First-principles data

When HgPt4Te3 in R-3m is calculated with DFT-r2SCAN, the unit cell volume (hexagonal axes, 48 atoms) is 1115 Å³.
When Ga2Mg3Bi3 in Fmmm is calculated with BEEF-vdW, the cell volume (Z = 4) is 839.4 Å³.
When Zr3Al in Pm-3m is calculated with LAK, the volume of the unit cell (4 atoms) is 88.32 Å³.
When La3Fe2AlO9 in Cmmm is calculated with DFT-PBEsol, the volume of the conventional unit cell (30 atoms) is 330.4 Å³.
We ran PET-OMAD-S (machine-learned potential) on CsCl-type CsBr and found that its volume of the unit cell (Z = 1) is 76.11 Å³.
We ran DFT-r2SCAN on YPtAl in P213 and found that its unit cell volume is 265.7 Å³, its number of atoms in the cell is 12 and its volume per atom is 22.14 Å³.
We ran MACE-MPA-0 (machine-learned potential) on Nb2WGe2 in P4/mbm and found that its cell volume (Z = 2) is 159.7 Å³.
We ran r2SCAN+rVV10 on RbK2LiCl4 in Cmcm and found that its volume of the unit cell is 930.2 Å³ and its number of formula units Z is 4.
We ran r2SCAN+U on Bi2Mo2O7 in Cc and found that its conventional cell volume is 601.5 Å³ and its number of formula units Z is 4.
We ran DFT-PBEsol on SrPb2SiCl2 in C2/m (remark: doubtful: it relaxed to a cell whose proportions differ from the given one's by over 8%) and found that its cell volume is 364.9 Å³ and its number of atoms in the cell is 12.
When SiGe5N8 in Pm is calculated with PET-OMat-S (machine-learned potential), the unit-cell volume is 172.7 Å³ and the number of formula units Z is 1.
When Sr3Sc2O5S in P4/mmm is calculated with DFT-PBEsol, the volume of the unit cell is 175.0 Å³ and the number of formula units Z is 1.
We ran HSEsol on LiScP2Se6 in P-31c and found that its conventional cell volume is 483.0 Å³, its number of atoms in the cell is 20 and its volume per atom is 24.15 Å³.
We ran Stillinger-Weber (force field) on Cd6S2Te3Se in Cm and found that its conventional cell volume (Z = 2) is 711.9 Å³.
When TaRhPtCu in F-43m is calculated with OFR2, the unit cell volume is 232.4 Å³, the number of formula units Z is 4 and the volume per atom is 14.53 Å³.
When Cu4ZnAl in P4/nmm is calculated with DFT-r2SCAN, the unit-cell volume (Z = 2) is 146.2 Å³.
When SrCdSbH in P3m1 is calculated with DFT (LDA), the volume of the conventional unit cell is 88.10 Å³ and the number of formula units Z is 1.
We ran r2SCAN+U on LiNiNbO4 in P4122 and found that its volume of the unit cell (28 atoms) is 309.1 Å³.
When Hf3GeN in Cmcm is calculated with DFT-r2SCAN, the volume of the unit cell is 320.4 Å³ and the number of formula units Z is 4.
We ran DFT-r2SCAN on NbSiP in I4/mmm and found that its conventional cell volume is 190.3 Å³ and its number of formula units Z is 4.
When VHfCN in I-4m2 is calculated with r2SCAN+SOC, the unit cell volume (Z = 4) is 169.8 Å³ and the volume per atom is 10.61 Å³.
We ran SCAN on Hf2CN in C2 and found that its unit cell volume is 283.6 Å³ and its number of formula units Z is 6.
We ran DFT-r2SCAN on TiNi6Al in P4/mmm and found that its cell volume (8 atoms) is 89.20 Å³.
We ran DFT-HSE06 on Be2ZnCdSTe3 in C2 and found that its cell volume V (32 atoms) is 785.7 Å³ and its volume per atom is 24.55 Å³.
We ran PET-OMat-S (machine-learned potential) on HfTiPdCu in P4mm and found that its volume of the conventional unit cell is 65.32 Å³, its number of formula units Z is 1 and its volume per atom is 16.33 Å³.
When thortveitite-type Mg2As2O7 is calculated with DFT-PBE, the unit-cell volume is 271.9 Å³ and the number of atoms in the cell is 22.
We ran PET-OMat-S (machine-learned potential) on NiCuAl2 in P4mm and found that its cell volume V (Z = 1) is 52.13 Å³.
We ran DFT-r2SCAN on TaNb4Sn in C2/m and found that its unit cell volume is 223.8 Å³, its number of formula units Z is 2 and its volume per atom is 18.65 Å³.
We ran SevenNet-l3i5 (machine-learned potential) on MnP-type NiSi in Pnma and found that its volume of the unit cell (8 atoms) is 97.53 Å³ and its volume per atom is 12.19 Å³.
When Mg5CdTeS2Se3 in Pmm2 is calculated with DFT-r2SCAN, the unit cell volume is 251.7 Å³, the number of atoms in the cell is 12 and the volume per atom is 20.98 Å³.
When half-Heusler TiPdGe is calculated with DFT-PBEsol, the unit cell volume (Z = 4) is 203.8 Å³.
When RbErMgCl6 in P-31c is calculated with r2SCAN+rVV10, the unit cell volume (Z = 2) is 542.5 Å³.